Simulation summary

Q: What does PET-OMat-S (machine-learned potential) give for MoW2GeSi5 in Cm?
A: The conventional cell volume (Z = 2) is 250.5 Å³.

Q: What does PBE+D3(BJ) give for Ga2AlAs3 in P3m1?
A: The conventional cell volume is 276.6 Å³ and the number of formula units Z is 2.

Q: What does r2SCAN+D4 give for Bi2CdS4 in Fd-3m?
A: The unit cell volume is 1495 Å³ and the number of atoms in the cell is 56.

Task: estimate the DFT-r2SCAN result for CdPt3O6 in Cmmm.
Answer: unit cell volume (20 atoms) 234.8 Å³

Task: estimate the DFT-PBEsol result for MgOsO4 in P2/c.
Answer: unit cell volume 130.4 Å³, number of formula units Z 2 and volume per atom 10.87 Å³

Q: What does optB86b-vdW give for Ge3SiS8 in I-4?
A: The unit-cell volume is 2257 Å³ and the number of formula units Z is 8.

Q: What does GFN1-xTB (tight binding) give for Ge3Sn in Cm?
A: The volume of the conventional unit cell (24 atoms) is 626.5 Å³.

Task: estimate the DFT-r2SCAN result for AuInS2 in P4_2/m.
Answer: unit cell volume 238.7 Å³ and number of atoms in the cell 8

Task: estimate the DFT-r2SCAN result for NH4NiCl3 in P6_3.
Answer: cell volume V (Z = 2) 249.5 Å³ and volume per atom 13.86 Å³

Task: estimate the DFT (LDA) result for Sb in I4_1/amd.
Answer: cell volume (4 atoms) 110.9 Å³

Q: What does PET-OMat-S (machine-learned potential) give for K3GaSe3 in P2_1/c?
A: The cell volume V (28 atoms) is 922.1 Å³.

Q: What does DFT-r2SCAN give for HfIr2Pt in P4/mmm?
A: The unit cell volume is 61.80 Å³ and the number of atoms in the cell is 4.

Q: What does DFT-r2SCAN give for ScTa4C4 in I4/m?
A: The cell volume V (18 atoms) is 225.5 Å³.

Task: estimate the r2SCAN+D3(BJ) result for ZrPtSSe3 in P3m1.
Answer: cell volume V (Z = 1) 137.3 Å³

Task: estimate the r2SCAN+rVV10 result for SbTe2IO12 in P-1.
Answer: unit cell volume 182.6 Å³ and number of atoms in the cell 16

Task: estimate the DFT-r2SCAN result for Pd6CuZn2 in P4_2/mnm.
Answer: cell volume V (Z = 2) 254.5 Å³

Q: What does r2SCAN+rVV10 give for BaNi2Sn2 in P4/nmm?
A: The volume of the unit cell is 218.0 Å³ and the number of formula units Z is 2.

Q: What does DFT-PBE give for HfTaSi2 in Pmmm?
A: The unit-cell volume is 66.69 Å³ and the number of atoms in the cell is 4.

Task: estimate the MACE-MPA-0 (machine-learned potential) result for Sr3Fe2O5 in Immm.
Answer: unit-cell volume (Z = 2) 303.5 Å³

Q: What does AM05 give for NbWNiAl3 in R3m?
A: The unit cell volume (hexagonal axes, Z = 3) is 252.4 Å³.

Task: estimate the r2SCAN+U result for Na4MgFe3(PO4)4 in P-1.
Answer: unit cell volume (Z = 1) 307.7 Å³

Task: estimate the DFT-r2SCAN result for Sr4Co2Ti2O11 in I4/mmm.
Answer: unit-cell volume (Z = 2) 454.9 Å³ and volume per atom 11.97 Å³

Task: estimate the PET-OMat-S (machine-learned potential) result for AuAgCd2 in Fm-3m.
Answer: unit cell volume (16 atoms) 311.7 Å³

Q: What does PET-MAD-S 1.6 (machine-learned potential) give for Sc4Zn3Si in R-3m?
A: The unit cell volume (hexagonal axes, 24 atoms) is 437.7 Å³.